{"formula": "GeS2", "sg": "P41212", "xc": "r2SCAN", "lowest q = 0 optical phonon frequency ν_opt (minus sign if imaginary) [cm^-1]": 47.75, "⟨ε∞⟩": 5.629, "direction-averaged n(0)": 2.373, "signed birefringence (nε − nω)": -0.050, "lab value": "GeS2 (amorphous): refractive index 2.2 (at 589 nm)"}
{"formula": "BiSBr", "sg": "P21/m", "case": "+0.8% biaxial strain in the (100) plane", "xc": "MACE-MPA-0+D3(BJ) (machine-learned potential)", "lowest q = 0 optical phonon frequency ν_opt (minus sign if imaginary) [cm^-1]": 40.16}
{"formula": "WSi7C8", "sg": "P3m1", "xc": "PET-OMat-S (machine-learned potential)", "lowest q = 0 optical phonon frequency ν_opt (minus sign if imaginary) [cm^-1]": 59.31}
{"formula": "β-Si3N4", "sg": "P63/m", "case": "+2.25% shear strain between [0001] and [11-20]", "xc": "GFN1-xTB (tight binding)", "lowest q = 0 optical phonon frequency ν_opt (minus sign if imaginary) [cm^-1]": 146.2}
{"formula": "Pb3Sn2Se2Te3", "sg": "R3m", "xc": "MACE-MPA-0 (machine-learned potential)", "lowest q = 0 optical phonon frequency ν_opt (minus sign if imaginary) [cm^-1]": 26.83}
{"formula": "Ag6In", "sg": "C2/m", "case": "in the Ag6Al lattice", "xc": "MACE-MPA-0 (machine-learned potential)", "lowest q = 0 optical phonon frequency ν_opt (minus sign if imaginary) [cm^-1]": 73.99}
{"formula": "AuSeCl", "sg": "P-1", "xc": "LDA", "lowest q = 0 optical phonon frequency ν_opt (minus sign if imaginary) [cm^-1]": 46.30}
{"formula": "CaYAgIn", "sg": "F-43m", "xc": "PET-MAD-S 1.6 (machine-learned potential)", "lowest q = 0 optical phonon frequency ν_opt (minus sign if imaginary) [cm^-1]": 57.86}
{"formula": "HgZn3SeTe3", "sg": "R3m", "case": "in the HgZn3STe3 lattice", "xc": "SevenNet-l3i5 (machine-learned potential)", "lowest q = 0 optical phonon frequency ν_opt (minus sign if imaginary) [cm^-1]": 20.04}
{"formula": "YAu2Ge2", "sg": "I4/mmm", "xc": "r2SCAN", "lowest q = 0 optical phonon frequency ν_opt (minus sign if imaginary) [cm^-1]": 15.69}
{"formula": "CaCdAsH", "sg": "P63mc", "case": "+1% strain applied along the [11-20] axis", "xc": "GAM", "lowest q = 0 optical phonon frequency ν_opt (minus sign if imaginary) [cm^-1]": 52.15}
{"formula": "BaSr2Cu", "sg": "P4mm", "xc": "PET-OMAD-S (machine-learned potential)", "lowest q = 0 optical phonon frequency ν_opt (minus sign if imaginary) [cm^-1]": 40.67}
{"formula": "In3Ga3S3Te2Se", "sg": "P31m", "xc": "SevenNet-0+D3(BJ) (machine-learned potential)", "lowest q = 0 optical phonon frequency ν_opt (minus sign if imaginary) [cm^-1]": 30.12}
{"formula": "HfZrCO", "sg": "R3m", "xc": "PBEsol", "lowest q = 0 optical phonon frequency ν_opt (minus sign if imaginary) [cm^-1]": 147.3}
{"formula": "BeAg2TiS4", "sg": "I-42m", "xc": "PET-OMAD-S (machine-learned potential)", "lowest q = 0 optical phonon frequency ν_opt (minus sign if imaginary) [cm^-1]": 52.73}
{"formula": "MgHg3SeTe2S", "sg": "Pm", "case": "on the lattice of MgCd3SeTe2S", "xc": "PET-OMat-S (machine-learned potential)", "lowest q = 0 optical phonon frequency ν_opt (minus sign if imaginary) [cm^-1]": 14.05}
{"formula": "YFCl2", "sg": "P63/mmc", "xc": "LDA", "lowest q = 0 optical phonon frequency ν_opt (minus sign if imaginary) [cm^-1]": 28.76}
{"formula": "TiPd2Sb", "sg": "P4/mmm", "xc": "HISS", "lowest q = 0 optical phonon frequency ν_opt (minus sign if imaginary) [cm^-1]": 60.32}
{"formula": "ZnInGaTe4", "sg": "I-4", "xc": "PET-OMAD-S (machine-learned potential)", "lowest q = 0 optical phonon frequency ν_opt (minus sign if imaginary) [cm^-1]": 51.96}
{"formula": "MoRu3Co2", "sg": "P-6m2", "xc": "HSE06", "remark": "doubtful", "lowest q = 0 optical phonon frequency ν_opt (minus sign if imaginary) [cm^-1]": -89.04}
{"formula": "Ga2Al3P3As2", "sg": "R3m", "case": "-0.5% biaxial strain in the (0001) plane", "xc": "r2SCAN", "lowest q = 0 optical phonon frequency ν_opt (minus sign if imaginary) [cm^-1]": 53.50, "⟨ε∞⟩": 8.582, "direction-averaged n(0)": 2.930}
{"formula": "InAl3P2SbAs", "sg": "Amm2", "case": "at 1.5 GPa", "xc": "PET-MAD-S 1.6 (machine-learned potential)", "lowest q = 0 optical phonon frequency ν_opt (minus sign if imaginary) [cm^-1]": 38.25}
{"formula": "Ti3AgN", "sg": "P63/mmc", "xc": "PBEsol", "lowest q = 0 optical phonon frequency ν_opt (minus sign if imaginary) [cm^-1]": 96.81, "ab-plane electron-phonon resistivity at 300 K [μΩ-cm]": 81.33, "ρph(300 K) along c [μΩ-cm]": 45.64, "electron-phonon mass enhancement parameter λ": 0.422, "electronic mean free path at T = 300 K [nm]": 2.936}
{"formula": "HfVC", "sg": "Pmn21", "xc": "PBEsol", "lowest q = 0 optical phonon frequency ν_opt (minus sign if imaginary) [cm^-1]": 70.59, "electron-phonon mass enhancement parameter λ": 0.618, "electronic mean free path at T = 300 K [nm]": 2.560}
{"formula": "Li2SnSe3", "sg": "Imm2", "xc": "HSE06", "lowest q = 0 optical phonon frequency ν_opt (minus sign if imaginary) [cm^-1]": 52.89}
{"formula": "delafossite CuGaO2", "sg": "R-3m", "case": "+1.6% uniaxial strain along [0001], other dimensions held", "xc": "PBEsol", "lowest q = 0 optical phonon frequency ν_opt (minus sign if imaginary) [cm^-1]": 130.9, "⟨ε∞⟩": 5.983, "direction-averaged n(0)": 2.446, "signed birefringence (nε − nω)": -0.274}
{"formula": "In4PBi3", "sg": "P-43m", "case": "on the lattice of In4AsBi3", "xc": "PET-OMat-S (machine-learned potential)", "lowest q = 0 optical phonon frequency ν_opt (minus sign if imaginary) [cm^-1]": 24.20}
{"formula": "AuAlI4", "sg": "I-4", "xc": "HSE06", "lowest q = 0 optical phonon frequency ν_opt (minus sign if imaginary) [cm^-1]": 18.21}
{"formula": "La3AuGa2", "sg": "P4/mmm", "case": "-2.25% equibiaxial strain in (001)", "xc": "PET-OMat-S (machine-learned potential)", "lowest q = 0 optical phonon frequency ν_opt (minus sign if imaginary) [cm^-1]": 49.30}
{"formula": "SnCl3Br", "sg": "Pmn21", "case": "at a pressure of 3 GPa", "xc": "rVV10", "lowest q = 0 optical phonon frequency ν_opt (minus sign if imaginary) [cm^-1]": 39.32}
{"formula": "WRu3Si4", "sg": "R3", "case": "+2.25% shear strain between [11-20] and [1-100]", "xc": "PBEsol", "lowest q = 0 optical phonon frequency ν_opt (minus sign if imaginary) [cm^-1]": 136.4}
{"formula": "CZSiS", "sg": "Pc", "case": "-1% strain applied along the [100] axis", "xc": "r2SCAN", "lowest q = 0 optical phonon frequency ν_opt (minus sign if imaginary) [cm^-1]": 69.22, "⟨ε∞⟩": 6.740, "direction-averaged n(0)": 2.596}